First-principles data

formula & functional & remark & average Born effective charge of Bi [e] & average Born effective charge of Nb [e] & average Born effective charge of O [e] & average Born effective charge of Te [e] & average Born effective charge of Ti [e] \\
\hline
non-crystalline Ti$_{0.4}$Nb$_{0.11}$Bi$_{0.08}$Te$_{0.41}$O$_x$ & r2SCAN+rVV10 & a learned potential made the glass & 4.37 & 6.32 & -2.46 & 4.42 & 5.26 \\